formula & space group & method & result \\
\hline
BInP$_2$ & R3m & PET-MAD-S 1.6 (machine-learned potential) & cell volume V (hexagonal axes) 217.9 Å³; number of atoms in the cell 12 \\
Li$_4$OS$_5$Sn$_2$ & Cm & MACE-MPA-0+D3(BJ) (machine-learned potential) & cell volume V 468.5 Å³; number of atoms in the cell 24 \\
Br$_2$GaLa$_2$Si & P3m1 & r2SCAN+rVV10 & cell volume V 168.4 Å³; number of formula units Z 1 \\
SnZnTe2 & R-3m & DFT-PBEsol & cell volume V (hexagonal axes, 12 atoms) 326.6 Å³; volume per atom 27.22 Å³ \\
LuO$_2$Sc & R$\bar{3}$m & MS-B86bl & cell volume V (hexagonal axes) 195.4 Å³; number of formula units Z 3 \\
AgB$_4$Mo$_4$Sb & C222$_1$ & DFT-r2SCAN & cell volume V 1054 Å³; number of formula units Z 8; volume per atom 13.18 Å³ \\
Mn6AuGaC2 & P4/mmm & MACE-MPA-0 (machine-learned potential) & cell volume V (10 atoms) 120.3 Å³ \\
Ni3Sn & P63/mmc & DFT-r2SCAN & cell volume V (8 atoms) 100.5 Å³ \\